DFT results

In experiments on SnS2 (P-3m1), the formation enthalpy is -40 kcal/mol, or -0.578 eV/atom (298 K). r²SCAN+rVV10 gives tin(IV) sulfide [I4/mcm] an E_form of -0.23 eV atom⁻¹.

DFT (LDA) predicts that C24H10F24N10Ir2 [P-1] (remark: doubtful: it includes the strain energy of another functional's geometry) has an E_form of -0.86 eV atom⁻¹.

optPBE-vdW gives ordered Cd0.2Hg0.8Se [I-4m2] an E_form of -0.21 eV atom⁻¹.

r²SCAN+rVV10 gives AgGa5Te8 [C2] an E_form of -0.36 eV atom⁻¹.

DFT (r2SCAN) gives Sr5Pt2Ga5 [C2/m] an E_form of -0.60 eV atom⁻¹.

DFT-PBEsol predicts that Sn8Se5STe2 [F222] has an E_form of -0.38 eV atom⁻¹.

r²SCAN+U gives Ba2Cu2FeF11 [P32] an E_form of -2.98 eV atom⁻¹.

r²SCAN+D3 predicts that phenacite-type zinc germanate has an E_form of -1.75 eV atom⁻¹.

DFT-PBEsol gives Co5Cu [P-6m2] an E_form of 0.04 eV atom⁻¹.

DFT (r2SCAN) gives Sr2Pb2HoCu3O8 [P21/c] an E_form of -1.94 eV atom⁻¹.

DFT (r2SCAN) gives V5RuGa2 [P-4m2] an E_form of -0.37 eV atom⁻¹.

DFT (r2SCAN) predicts that BaCaSc2F10 [I4/mmm] has an E_form of -4.26 eV atom⁻¹.

DFT (r2SCAN) gives neodymium tantalate [P2/c] an E_form of -3.50 eV atom⁻¹.

DFT-PBEsol gives Mo3NiGe4 [R3] an E_form of -0.17 eV atom⁻¹.

r²SCAN+U predicts that BiNi2ScO6 [Pmc21] has an E_form of -1.76 eV atom⁻¹.

HSEsol predicts that perovskite KZnF3 [Pm-3m] has an E_form of -2.73 eV atom⁻¹.

r²SCAN+rVV10 predicts that KNaRuBr6 [P312] has an E_form of -0.99 eV atom⁻¹.

r²SCAN+rVV10 gives HfSbS4 [C2/m] an E_form of -0.98 eV atom⁻¹.

DFT (r2SCAN) predicts that Sr2Ni [C2/m] has an E_form of 0.00 eV atom⁻¹.

DFT (r2SCAN) gives CaGaIO6 [P-31c] an E_form of -1.61 eV atom⁻¹.

rVV10 predicts that Tl2Hg3S4 [C2/c] has an E_form of -0.23 eV atom⁻¹.

DFT (r2SCAN) gives ScZr2Fe4Ge4 [Immm] an E_form of -0.50 eV atom⁻¹.

hybrid DFT (HSE06) predicts that HfV5C3N3 [P3m1] (remark: doubtful: it includes the strain energy of another functional's geometry) has an E_form of -0.75 eV atom⁻¹.

r²SCAN+rVV10 predicts that RbIn4I5 [I4/m] has an E_form of -0.91 eV atom⁻¹.